Calculated properties

Formula, Space group, System, Theory, Remark, Result, experiment
BiTbTl2Se4, P2/m, -, r²SCAN+rVV10, -, Bi-site V_zz 5.89 ×10²¹ V/m²; electric field gradient asymmetry η at the bismuth nucleus 0.47; magnitude of the Bi quadrupole coupling constant 60.1 MHz; highest NQR transition frequency for Bi 9.84 MHz, -
Mg2NaCsP2, P4mm, -, r²SCAN+rVV10, -, atomic volume 27 Å³/atom, -
Ni2Pb3Se5, Cmmm, -, r²SCAN+rVV10, -, atomic volume 24 Å³/atom, -
Al2GaSb3, Cc, "antimony vacancy (V_Sb), site 4a at 0.12 0.08 0.37", DD-RSH-CAM, further charges may be stable, (3−/−) CTL above the VBM 1.11 eV, -
ZrRu3B, Pm-3m, -, r²SCAN, -, atomic volume 14 Å³/atom, -
C22H22CoN4O6, P-1, -, r²SCAN+rVV10, -, electron effective mass m* 7.90 m_0, -
Ba6Ca6MgC13O39, R3, -, r²SCAN, -, E_f -2.4 eV/atom, -
PdBi, P63/mmc, -, r²SCAN, -, dimensionless electron–phonon coupling (EPC) strength λ 0.46; share of the total EPC constant due to the three lowest-frequency phonon branches 51 %; superconducting critical temperature T_c 0.36 K; T_c^aniso 0.40 K; critical temperature T_c estimated with McMillan's equation 0.41 K; superconducting transition temperature from the Allen–Dynes formula 0.42 K, "PdBi (α, P21): superconducting temperature = 3.7 K (single crystal, tunnel diode oscillator)"
film of P63/mmc Hf(10-11) on Fm-3m MgO(100), -, -, r²SCAN+rVV10, this method failed a lab check: work of separation, work of separation 1.43 J/m², -
Ni2Pd3Pt3, Immm, -, r²SCAN, -, per-atom electron population of the occupied Ni(3d) states 8.6; centroid of the occupied Ni 3d PDOS (E_F = 0) -2.24 eV; per-atom electron population of the occupied Pd(4d) states 9.3; centroid of the occupied Pd 4d PDOS (E_F = 0) -2.99 eV; per-atom electron population of the occupied Pt(5d) states 9.0; centroid of the occupied Pt 5d PDOS (E_F = 0) -3.17 eV, -
YSbS3, P21/m, antimony vacancy (V_Sb), r²SCAN+rVV10 with HSE06 band edges, -, zero-phonon line (ZPL) for hole capture at q = 0 1.01 eV; E_rel (h⁺ capture at q = 0) 0.80 eV; average vibrational quantum for hole capture by a center of charge 0 13 meV; lower bound on the HR factor for hole capture at charge 0 62.2; classical hole capture barrier (q = 0) 0.01 eV, -
bismuth ferrite, R-3, -, r²SCAN+U, -, E_f -1.5 eV/atom, -